First-principles data

formula & symmetry & case & experiment & method & result \\
\hline
C15 HfNi$_{2}$ & - & - & - & WC & density of electronic states g(E) within roughly 0.2 eV on either side of the Fermi level 0.646 states/eV per atom \\
scandium hydride Sc$_{4}$H$_{7}$ & P-43m & - & - & r2SCAN meta-GGA & computed E$_{gap}$ 0.00 eV \\
AlTaO4 & C2/m & (001) surface, 6.1 Å film & - & DFT (PBEsol) & computed E$_{gap}$ 4.37 eV \\
ordered In$_{0.5}$Ga$_{0.5}$N & R3m & +0.5% uniaxial strain parallel to [0001] & - & DFT (PBEsol) & elastic modulus C$_{33}$ 318.0 GPa; elastic modulus C$_{44}$ 58.89 GPa; E$_{strain}$ 0.214 meV atom⁻¹; uniaxial normal stress (compression negative) 1.352 GPa; isotropic Poisson ratio (VRH) 0.301; polycrystalline P-wave velocity 6.125 km/s \\
HfMnAs2 & P63mc & - & - & r2SCAN meta-GGA & magnetic moment per atom 0.00 μ_B/atom \\
CaTiGeO$_{5}$ & P2$_{1}$/c & ISPIN = 1 & - & r2SCAN meta-GGA & formation energy per atom -2.86 eV atom⁻¹ \\
marcasite ruthenium diphosphide & - & - & density = 6.256 g/cm³ (loellingite, 298 K) & r2SCAN+rVV10 & crystallographic density D$_{x}$ 6.23 g/cc; energy relative to competing phases -78 meV atom⁻¹; cohesive energy of the solid 5.30 eV atom⁻¹ \\
ordered Mg$_{0.5}$Zn$_{0.5}$Se & R3m & - & - & DFT-LDA & frequency of the lowest Γ-point optical mode (negative values denote imaginary frequencies) 51.35 cm^-1 \\
cesium silver barium chloride Cs$_{2}$AgBaCl$_{6}$ & Fm-3m & - & - & HSE06 hybrid DFT & computed lowest direct bandgap 1.12 eV \\
LiAsN2 & Pna21 & - & - & r2SCAN meta-GGA & crystallographic density D$_{x}$ 4.21 g/cc; energy relative to competing phases 43 meV atom⁻¹; cohesive energy of the solid 3.76 eV atom⁻¹ \\
calcium rhodium thallium phosphide Ca$_{4}$Rh$_{6}$TlP$_{6}$ & Im-3m & - & - & r2SCAN meta-GGA & crystallographic density D$_{x}$ 6.52 g/cc; energy relative to competing phases 83 meV atom⁻¹; cohesive energy of the solid 4.71 eV atom⁻¹; total density of states (TDOS) at E$_{F}$ 0.24 per eV per atom \\
B$_{2}$Al$_{4}$AsPSb$_{4}$ & P3m1 & - & - & DFT (PBE) & crystallographic density D$_{x}$ 4.242 g/cc; average nearest-neighbor distance 2.377 Å; cell length a 4.029 Å; lattice parameter c 20.12 Å; average nearest-neighbor distance at the 4-coordinate B site 2.377 Å \\